DFT results

Calculations on La4Pd4Sr (#87) with r²SCAN yield a volume per atom of 31.2 Å³ per atom. Calculations on AuGeSb2 (#122) with r2SCAN+rVV10 yield a formation energy from the elements of 0.09 eV/atom. Calculations on TaPd2Au (Pmmm) with r²SCAN yield a bandgap calculated with spin–orbit coupling (SOC) of 0.00 eV. Calculations on CuPt2Sn (#123) with r²SCAN yield a small-sphere absorption in water over the 400–700 nm range of 15 μm²/μm³ and a small-sphere absorption in water over the 700–1350 nm range of 6.6 μm²/μm³.